First-principles data

## Ti4SiN2 (Cmcm, No. 63)
DFT (r2SCAN) results
r2SCAN electron-phonon resistivity at 300 K in the lowest-resistivity direction, including any SOC correction: 28.87 micro-ohm cm

## anti-rutile Ti2N
DFT (r2SCAN) results
r2SCAN electron-phonon resistivity at 300 K in the lowest-resistivity direction, including any SOC correction: 12.91 micro-ohm cm

## AlY4S3 (Pm-3m, No. 221), spin-orbit: if heavy
DFT (r2SCAN) results
r2SCAN electron-phonon resistivity at 300 K in the lowest-resistivity direction, including any SOC correction: 21.14 micro-ohm cm
r2SCAN electrical resistivity anisotropy ratio (max/min, including any SOC correction): 1.00
Ziman resistivity ρe-ph at T = 77 K (r²SCAN plus SOC correction, if any): 3.02 micro-ohm cm
(1/ρ)(dρ/dT) of the phonon-limited resistivity at 300 K in r2SCAN with any SOC correction: 0.371 % per K
electron transport relaxation time τtr at 300 K (Drude model, r2SCAN, incl. any SOC correction): 19.7 fs
Drude plasma frequency calculated with r2SCAN: 3.43 eV